DFT results

LaMg2ZnP3 [P63/mmc]
functional: DFT-HSE06
electronic permittivity: 8.60
refractive index: 2.93
birefringence: 0.223
reflectance below the gap: 0.241
electronic polarisability: 27.2 Å³ per formula unit

Y2Cu2Sn [Immm, #71]
functional: DFT-r2SCAN
mean Bader charge (Y): 1.57 e
mean Bader charge (Cu): -1.03 e
mean Bader charge (Sn): -1.06 e

Mg2VCl6 [C2/m, #12]
functional: r²SCAN+U+rVV10
volume: 22.0 Å³/atom

Al(111)/cubic C(110) stack, coincidence cell 3
functional: r²SCAN+rVV10 with HSE06 band edges
remark: this method failed a lab check: a barrier's change between two metals on one substrate
electron barrier: 4.39 eV
hole barrier: 0.917 eV
experimental value: Al on C (diamond): Schottky barrier for holes = 2.35 eV (single crystal, boron-doped p-type, thin Al2O3 interfacial layer assumed, internal photoemission)